- Al6 La1 Ni4 (P$\bar{6}$m2): DFT (r2SCAN) number of 5d electrons per lanthanum atom in filled states 2.4, E$_{F}$-referenced center of mass of the occupied La 5d partial DOS -2.45 eV, number of 4f electrons per lanthanum atom in filled states 0.2, E$_{F}$-referenced center of mass of the occupied La 4f partial DOS -1.63 eV, number of 3d electrons per nickel atom in filled states 8.9, E$_{F}$-referenced center of mass of the occupied Ni 3d partial DOS -2.08 eV
- Mn5 O14 Si4 (P$\bar{1}$): r2SCAN+U number of 3d electrons per manganese atom in filled states 5.1, occupied Mn 3d band center relative to the valence band maximum -3.08 eV, number of 3p electrons per silicon atom in filled states 0.9, occupied Si 3p band center relative to the valence band maximum -5.58 eV, number of 2p electrons per oxygen atom in filled states 5.2, occupied O 2p band center relative to the valence band maximum -4.05 eV
- In1 Rh4 Zn3 (R$\bar{3}$m): DFT (r2SCAN) number of 4d electrons per rhodium atom in filled states 8.6, E$_{F}$-referenced center of mass of the occupied Rh 4d partial DOS -1.98 eV, number of 3d electrons per zinc atom in filled states 10, E$_{F}$-referenced center of mass of the occupied Zn 3d partial DOS -6.76 eV, number of 5s electrons per indium atom in filled states 1.2, E$_{F}$-referenced center of mass of the occupied In 5s partial DOS -6.47 eV
- Al2 Sc1 Y6 (C2/m): DFT (r2SCAN) number of 4d electrons per yttrium atom in filled states 2.1, E$_{F}$-referenced center of mass of the occupied Y 4d partial DOS -1.13 eV, number of 3d electrons per scandium atom in filled states 1.7, E$_{F}$-referenced center of mass of the occupied Sc 3d partial DOS -1.14 eV, number of 3p electrons per aluminum atom in filled states 2.4, E$_{F}$-referenced center of mass of the occupied Al 3p partial DOS -1.83 eV
- VCoNiPt (Pmmm): DFT (r2SCAN) number of 5d electrons per platinum atom in filled states 8.9, E$_{F}$-referenced center of mass of the occupied Pt 5d partial DOS -4.64 eV
- Ge1 Mn1 Rh1 (P$\bar{6}$2m): DFT (r2SCAN) number of 4p electrons per germanium atom in filled states 3.1, E$_{F}$-referenced center of mass of the occupied Ge 4p partial DOS -4.06 eV
- Ag2 Ba1 Hf1 S4 (I222): r2SCAN+rVV10 number of 4d electrons per silver atom in filled states 9.8, occupied Ag 4d band center relative to the valence band maximum -4.41 eV, number of 5p electrons per barium atom in filled states 6.0, occupied Ba 5p band center relative to the valence band maximum -13.56 eV, number of 5d electrons per hafnium atom in filled states 2.7, number of 3p electrons per sulfur atom in filled states 4.9
- C1 Co1 Tb1 (P4$_{2}$/mmc): DFT (r2SCAN) number of 5d electrons per terbium atom in filled states 2.1, number of 3d electrons per cobalt atom in filled states 7.6, E$_{F}$-referenced center of mass of the occupied Co 3d partial DOS -2.54 eV, number of 2p electrons per carbon atom in filled states 3.4, E$_{F}$-referenced center of mass of the occupied C 2p partial DOS -3.31 eV
- CsCl-type RuGa: DFT (r2SCAN) number of 4d electrons per ruthenium atom in filled states 7.5, E$_{F}$-referenced center of mass of the occupied Ru 4d partial DOS -2.07 eV, number of 4s electrons per gallium atom in filled states 0.9, E$_{F}$-referenced center of mass of the occupied Ga 4s partial DOS -7.51 eV, number of 4p electrons per gallium atom in filled states 2.0, E$_{F}$-referenced center of mass of the occupied Ga 4p partial DOS -4.00 eV
- Ir2 La6 Pt1 Ru1 (R3): DFT (r2SCAN) number of 5d electrons per lanthanum atom in filled states 2.0, E$_{F}$-referenced center of mass of the occupied La 5d partial DOS -2.20 eV, number of 4f electrons per lanthanum atom in filled states 0.2, E$_{F}$-referenced center of mass of the occupied La 4f partial DOS -2.06 eV, number of 4d electrons per ruthenium atom in filled states 7.5, E$_{F}$-referenced center of mass of the occupied Ru 4d partial DOS -1.79 eV
- Ag3 Cd1 Na2 (R$\bar{3}$m): DFT (r2SCAN) number of 4d electrons per silver atom in filled states 9.9, E$_{F}$-referenced center of mass of the occupied Ag 4d partial DOS -4.81 eV, number of 4d electrons per cadmium atom in filled states 10, E$_{F}$-referenced center of mass of the occupied Cd 4d partial DOS -9.30 eV
- Ba4BiSbO (I4mm): r2SCAN+rVV10 number of 5p electrons per barium atom in filled states 5.9, occupied Ba 5p band center relative to the valence band maximum -13.45 eV, number of 6s electrons per bismuth atom in filled states 1.8, occupied Bi 6s band center relative to the valence band maximum -9.48 eV, number of 6p electrons per bismuth atom in filled states 4.8, occupied Bi 6p band center relative to the valence band maximum -0.97 eV
- Ga1 Ge5 Ni1 Y2 (Amm2): DFT (r2SCAN) number of 4d electrons per yttrium atom in filled states 2.2, E$_{F}$-referenced center of mass of the occupied Y 4d partial DOS -2.57 eV, number of 3d electrons per nickel atom in filled states 8.9, E$_{F}$-referenced center of mass of the occupied Ni 3d partial DOS -2.13 eV, number of 4s electrons per gallium atom in filled states 1.1, E$_{F}$-referenced center of mass of the occupied Ga 4s partial DOS -6.48 eV
- Ge3 Mg1 P1 Rh6 (P$\bar{6}$m2): DFT (r2SCAN) number of 3p electrons per phosphorus atom in filled states 3.3, E$_{F}$-referenced center of mass of the occupied P 3p partial DOS -5.80 eV
- Cm3AsS5Cl2 (Cc): DFT (r2SCAN) Cm 6d orbital occupancy per atom 1.8, Cm 5f orbital occupancy per atom 7.1, occupied Cm 5f band center relative to the VBM -2.37 eV, number of 4s electrons per arsenic atom in filled states 1.7, occupied As 4s band center relative to the valence band maximum -10.33 eV, number of 4p electrons per arsenic atom in filled states 2.7
- Ga4 In1 Ir1 La1 (P4/mmm): DFT (r2SCAN) number of 4p electrons per gallium atom in filled states 1.9, E$_{F}$-referenced center of mass of the occupied Ga 4p partial DOS -3.51 eV
- As4 La2 Sn1 (P$\bar{4}$m2): r2SCAN+rVV10 number of 5d electrons per lanthanum atom in filled states 2.1, number of 4f electrons per lanthanum atom in filled states 0.2, E$_{F}$-referenced center of mass of the occupied La 4f partial DOS -2.06 eV, number of 5s electrons per tin atom in filled states 1.6, E$_{F}$-referenced center of mass of the occupied Sn 5s partial DOS -7.02 eV, number of 5p electrons per tin atom in filled states 2.1
- Ag1 Bi1 Cr2 O8 (P$\bar{3}$m1): DFT (r2SCAN) number of 3d electrons per chromium atom in filled states 3.9, occupied Cr 3d band center relative to the valence band maximum -4.33 eV, number of 2p electrons per oxygen atom in filled states 4.7, occupied O 2p band center relative to the valence band maximum -2.92 eV
- Fe1 O24 P6 Sb2 Ti3 (R3): r2SCAN+U number of 3d electrons per iron atom in filled states 6.1, occupied Fe 3d band center relative to the valence band maximum -3.81 eV, number of 3d electrons per titanium atom in filled states 2.0, occupied Ti 3d band center relative to the valence band maximum -4.40 eV, number of 5s electrons per antimony atom in filled states 1.7, occupied Sb 5s band center relative to the valence band maximum -8.74 eV
- Cu1 Pt1 Rh1 Ti1 (F$\bar{4}$3m): DFT (r2SCAN) number of 3d electrons per copper atom in filled states 9.7, E$_{F}$-referenced center of mass of the occupied Cu 3d partial DOS -2.68 eV
- I8 Li3 Mg1 Na3 (R$\bar{3}$m): r2SCAN+rVV10 number of 5p electrons per iodine atom in filled states 5.7, occupied I 5p band center relative to the valence band maximum -1.24 eV
- PdIr3Se8 (C2/m): r2SCAN+rVV10 number of 4d electrons per palladium atom in filled states 8.8, E$_{F}$-referenced center of mass of the occupied Pd 4d partial DOS -3.68 eV, number of 5d electrons per iridium atom in filled states 7.6, E$_{F}$-referenced center of mass of the occupied Ir 5d partial DOS -2.73 eV, number of 4p electrons per selenium atom in filled states 4.2, E$_{F}$-referenced center of mass of the occupied Se 4p partial DOS -3.52 eV
- Ba1 S3 Se1 (Pnma): r2SCAN+rVV10 number of 5p electrons per barium atom in filled states 6.0, occupied Ba 5p band center relative to the valence band maximum -11.84 eV, number of 4p electrons per selenium atom in filled states 3.5, number of 3p electrons per sulfur atom in filled states 4.8, occupied S 3p band center relative to the valence band maximum -1.79 eV
- CaY3Zn2 (P4/mmm): DFT (r2SCAN) number of 4d electrons per yttrium atom in filled states 2.4, E$_{F}$-referenced center of mass of the occupied Y 4d partial DOS -1.35 eV, number of 3d electrons per zinc atom in filled states 9.9, E$_{F}$-referenced center of mass of the occupied Zn 3d partial DOS -7.16 eV